First-principles data

According to r²SCAN+rVV10, CuBeBr3 (space group C2/m) has a total magnetization per formula unit of 0.00 μ_B.
At the DFT (r2SCAN) level, Mg3MnTe4 (space group Pmn21) shows a total magnetization per formula unit of 0.00 μ_B.
At the r²SCAN+rVV10 level, Sn₂GeO₆ (space group P2₁2₁2₁, orthorhombic) shows a total magnetization per formula unit of 0.00 μ_B.
According to DFT (r2SCAN), Y₂CoZn₂ (space group C2/m, monoclinic) has a total magnetization per formula unit of 0.00 μ_B.
At the DFT (r2SCAN) level, K₂ClF₆ (space group C2/m, monoclinic) shows a total magnetization per formula unit of 0.00 μ_B.
At the r²SCAN+U level, Co6O7(OH)5 (space group P1) (remark: the magnetic order is undecided) shows a total magnetization per formula unit of 1.00 μ_B.
According to BEEF-vdW, Co7Si (space group Fm-3m) has a total magnetization per formula unit of 9.88 μ_B.
According to r²SCAN+U, RaNp2F11 (space group Ibam) has a total magnetization per formula unit of 5.00 μ_B.
At the DFT (r2SCAN) level, BiCuF₆ (space group P1, triclinic) shows a total magnetization per formula unit of 0.00 μ_B.
At the OFR2 level, Mo₂Fe₃Si (space group R3̄m, rhombohedral) (remark: the magnetic order is undecided) shows a total magnetization per formula unit of 0.00 μ_B.
At the rev-vdW-DF2 level, 2H-VSe₂ (remark: the magnetic order is undecided) shows a total magnetization per formula unit of 0.9 μ_B.
According to DFT (r2SCAN), LaNi₅Ge₃ (space group Cmcm, orthorhombic) has a total magnetization per formula unit of 0.00 μ_B.
According to DFT (r2SCAN), KTlSe2 (space group R-3m) has a total magnetization per formula unit of 0.00 μ_B.
At the hybrid DFT (HSE06) level, full-Heusler FeCo₂In shows a total magnetization per formula unit of 6.64 μ_B.
At the DFT (r2SCAN) level, FeSn₂GeS₄ (space group P1, triclinic) shows a total magnetization per formula unit of 0.00 μ_B.
At the r²SCAN+rVV10 level, MgSnSe₂ (space group R3̄m, rhombohedral) shows a total magnetization per formula unit of 0.00 μ_B.
According to r²SCAN+U, TiF₃ (space group Cmmm, orthorhombic) has a total magnetization per formula unit of 0.00 μ_B.
At the DFT (r2SCAN) level, Sc₅MgAl₃ (space group P6₃/mcm, hexagonal) (remark: the magnetic order is undecided) shows a total magnetization per formula unit of 1.23 μ_B.
At the DFT (PBEsol) level, Ti₂CoCu (space group P4/mmm, tetragonal) (remark: doubtful) shows a total magnetization per formula unit of 0.30 μ_B.
At the r²SCAN+rVV10 level, Hg₂CdTe₂S (space group I4̄m2, tetragonal) shows a total magnetization per formula unit of 0.00 μ_B.
According to r²SCAN+rVV10, LiNiSbO₄ (space group Imma, orthorhombic) has a total magnetization per formula unit of 0.00 μ_B.
At the r²SCAN+rVV10 level, CuMg₂GaTe₄ (space group I4̄2m, tetragonal) shows a total magnetization per formula unit of 0.00 μ_B.
At the MS-PBEl level, RuCo2GeSi2 (space group Amm2) (remark: another spin order may be lower) shows a total magnetization per formula unit of 1.83 μ_B.
According to DFT (r2SCAN), Ce5Al (space group P6/mmm) has a total magnetization per formula unit of 0.00 μ_B.